Calculated properties

When RbGeCl5 in Imm2 is calculated with r²SCAN+rVV10, the hole eff. mass (a direction) is 1.6 m_0, the b-axis hole effective mass is 3.3 m_0 and the hole effective mass along the c axis is 8.2 m_0. We ran r2SCAN on NaLuMo2O8 in I-4 and found that its formation energy relative to the convex hull is 0.0 meV per atom, its cohesive energy is 5.88 eV per atom and its calculated density is 5.85 g/cm³. We ran r2SCAN on Cr2Ru2N in R-3m and found that its density of states at the Fermi energy is 0.59 per eV per atom. When the 193Ir Mössbauer spectrum of hollandite KIr4O8 in C2/m is calculated with r2SCAN, the average isomer shift relative to Ir metal is -1.19 mm/s. When CaAgBi in P-62m is calculated with r²SCAN+rVV10, the volume-normalized absorption cross section of a small nanosphere in water (400–700 nm) is 9.0 μm²/μm³ and the volume-normalized absorption cross section of a small nanosphere in water (700–1350 nm) is 2.3 μm²/μm³. We ran r2SCAN on VWO4 in I41md and found that its E_f is -2.38 eV per atom. When WNi5Ir6 in Immm is calculated with r2SCAN, the D(EF) with spin-orbit interaction is 0.91 per eV per atom and the cohesive energy per atom with spin-orbit coupling (SOC) is 5.79 eV per atom. We ran r²SCAN+U on KCuMg3V3O12 in C2/c and found that its rigidity modulus is 46 GPa and its modulus of elasticity in tension is 121 GPa.